Simulation summary

We ran PET-OMat-S (machine-learned potential) on PbSnCd3Se5 (space group R3m) and found that its unit cell volume (hexagonal axes, Z = 3) is 773.0 Å³.
When WGe (space group P213) is calculated with SevenNet-l3i5 (machine-learned potential), the unit cell volume is 124.1 Å³ and the number of formula units Z is 4.
When MgCd3SeTe3 (space group Amm2) is calculated with BEEF-vdW, the unit cell volume is 558.7 Å³ and the number of formula units Z is 2.
We ran DFT (LDA) on Ga2TeS (space group R-3m) and found that its unit cell volume (hexagonal axes) is 249.7 Å³ and its number of formula units Z is 3.
We ran DFT (r2SCAN) on W8HfRhLu14O48 (space group P2) and found that its unit cell volume (Z = 1) is 851.0 Å³.
When NaFrSO4 (space group P21/m) is calculated with DFT (r2SCAN), the unit cell volume (Z = 2) is 252.0 Å³ and the volume per atom is 18.00 Å³.
When La2YAl3O9 (space group Cmmm) is calculated with MACE-MPA-0 (machine-learned potential), the unit cell volume (Z = 2) is 324.8 Å³.
We ran DFT (r2SCAN) on Nb6AlIn2C3 (space group Cm) and found that its unit cell volume (Z = 2) is 369.2 Å³.